DFT results

| Crystal | Symmetry | Case | Theory | Remark | Metastable (+/0) CTL above the VBM [eV] |
|---|---|---|---|---|---|
| bixbyite In2O3 | Ia-3 | Sn on In's site next to a vacancy of In | r2SCAN meta-GGA | the host may rearrange around Sn_In–v_In(+1) | 1.08 |